First-principles data

Crystal  Space group  Theory  Result
monoclinic Sc6Ge  C2/m  r2SCAN meta-GGA  unit-cell volume (28 atoms) 657.7 Å³
tetragonal MgBePb2P4  I-4  MS1  cell volume (16 atoms) 377.7 Å³; volume per atom 23.60 Å³
triclinic C17H11Cl3N2O3  P-1  r2SCAN+rVV10  volume of the conventional unit cell (Z = 2) 786.2 Å³
orthorhombic La2CuGa  Pmm2  mBEEF  cell volume V (Z = 1) 95.52 Å³